Compound & Space group & System & Functional & Remark & Net magnetic moment [μB/atom] \\
\hline
Co2 Ga1 Y3 & No. 123 & -1.5% isotropic strain within the (001) plane & DFT (LDA) & doubtful & 0.13 \\